DFT results

Task: estimate the r2SCAN result for PdV2Ti2 (#139).
Answer: absorptive part of the interband relative permittivity at 3 eV 18 and absorptive part of the interband relative permittivity at 5 eV 10

Q: What does r2SCAN give for Re3Pr2B6 (#15)?
A: The abs. cross section per particle volume (small sphere in water, 400–700 nm) is 11 μm²/μm³ and the abs. cross section per particle volume (small sphere in water, 700–1350 nm) is 4.5 μm²/μm³.

Q: What does r2SCAN+rVV10 with HSE06 band edges give for cubic CdSe (100) with a cubic ScPd3 (100) overlayer (remark: this method failed a lab check: a barrier's change between two metals on one substrate)?
A: The n-type barrier height is 0.44 eV and the p-type barrier height is 0.95 eV.

Q: What does r2SCAN give for GaZnAgS3 (#122)?
A: The calculated density is 4.51 g cm⁻³, the ΔE vs. competing phases is 17 meV/atom and the atomisation energy per atom is 3.41 eV per atom.

Q: What does vdW-DF3-opt2 give for CaTiSiO5 (calcium titanosilicate) (#15)?
A: The bulk modulus is 130 GPa.
In the lab, it shows a bulk modulus of 131.4 GPa (titanite A2/a, isothermal, high-pressure A2/a phase, fit to data above 3.6 GPa, K' fixed at 4, high-pressure X-ray diffraction).

Task: estimate the r2SCAN result for GeSe2 (I-42d) (at 4 GPa).
Answer: calculated Eg (direct) 2.001 eV
Experiment gives GeSe2 (P21/c) at ambient pressure a band gap of 2.5 eV (crystalline).

Q: What does PBEsol give for a (11-20) thin film of Ca2SF2 (~10 Å thick, indexed on the ordered crystal's axes)?
A: The E_vac − E_VBM is 4.6 eV.

Q: What does r2SCAN with HSE06 band edges give for O vacancy in PbAs2O6 (P-31m) (remark: further charges may be stable)?
A: The trap level Et − Ev (0/2+) is 2.02 eV, the trap depth Ec − Et (0/2+) is 1.84 eV, the trap level Et − Ev (2-/0) is 2.48 eV and the trap depth Ec − Et (2-/0) is 1.38 eV.

Task: estimate the r2SCAN with HSE06 band edges result for a native nitrogen interstitial (N_i) in Al17O21N3 (#1) (remark: further charges may be stable).
Answer: trap level Et − Ev (-/0) 3.38 eV, trap depth Ec − Et (-/0) 2.48 eV, trap level Et − Ev (3-/-) 3.90 eV and trap depth Ec − Et (3-/-) 1.97 eV

Q: What does r2SCAN+rVV10 give for GaAgLa2Se5 (#36)?
A: The average Bader charge of Ag is 0.36 e, the average Bader charge of La is 1.84 e, the average Bader charge of Ga is 1.06 e and the average Bader charge of Se is -1.02 e.

Q: What does r2SCAN give for Pd2RhFe3 (#65)?
A: The d ln μ/d ln V of the magnetic moment μ is 0.35 and the K is 186 GPa.

Task: estimate the r2SCAN result for Pd5ZnAs (P4/mmm).
Answer: volume 15 Å³/atom